Computed values

Compound	Space group	Functional	Result
IrPd₈	I4/mmm	r2SCAN	Ir local moment 1.32 μ_B
CuNiCr₄Se₈	F4̄3m	r2SCAN	Cu local moment -0.14 μ_B; Ni local moment -1.22 μ_B; Cr local moment 2.84 μ_B
Rb₂CoCrS₄	Fddd	r²SCAN+rVV10	Co local moment 2.13 μ_B; Cr local moment -1.64 μ_B; S local moment 0.11 μ_B
Li2NpPuF8	I-4	r2SCAN	Np local moment -3.49 μ_B; Pu local moment 4.44 μ_B
VNi9Si2	P4/mmm	r2SCAN	V local moment 0.23 μ_B
Rh3PtSn	P-1	r2SCAN	Pt local moment 0.13 μ_B